First-principles data

Formula  Symmetry  Case  Theory  Remark  Defect formation energy with E_F halfway between the VBM and CBM [eV]
CuScHfSe4  Imma, No. 74  zirconium on the scandium site, in the growth that favours it most  r2SCAN with HSE06 band edges  further charges may be stable  0.00
TlBiS2  R-3m  Bi on Tl's site, in the growth that favours it most  r2SCAN+rVV10 with HSE06 band edges  -  0.25
RbMoO3(IO3)  Pna2_1, No. 33  nitrogen on the oxygen site, site 4a at 0.06 0.52 0.97, in equilibrium with the phases into which the crystal would decompose  r2SCAN with HSE06 band edges  further charges may be stable  5.57
TlCuThSe3  Cmcm, No. 63  missing thorium atom, in the growth that favours it most  r2SCAN+rVV10 with HSE06 band edges  further charges may be stable  0.87